First-principles data

- V2Pt4O9 [C2/c], temperature: 300, grain: 20, mass of: Pt, mass: 58.7: Boltzmann equation in r²SCAN+U, with Pt's mass set to 58.7 mean relative phonon linewidth at 300 K (BTE, r2SCAN+U, one element's mass changed) 1.19 %, κ_C/(κ_P + κ_C) at T = 300 K (phonon BTE, r2SCAN+U, mass substitution on one element) 5.62 %, four-phonon scattering fraction for heat-carrying phonons at 300 K (BTE, r2SCAN+U, one element's mass changed) 7.1 %, phonon MFP at 50% κ_L accumulation at 300 K from the r2SCAN+U BTE with the atomic mass of one element modified 41.7 nm
- Cu5O2(AsO4)2 [P-1], temperature: 300, mass of: As, mass: 52.0: Boltzmann equation in r²SCAN+U, with As's mass set to 52 mean relative phonon linewidth at 300 K (BTE, r2SCAN+U, one element's mass changed) 3.98 %, κ_C/(κ_P + κ_C) at T = 300 K (phonon BTE, r2SCAN+U, mass substitution on one element) 17.20 %, four-phonon scattering fraction for heat-carrying phonons at 300 K (BTE, r2SCAN+U, one element's mass changed) 21.1 %, phonon MFP at 50% κ_L accumulation at 300 K from the r2SCAN+U BTE with the atomic mass of one element modified 30.4 nm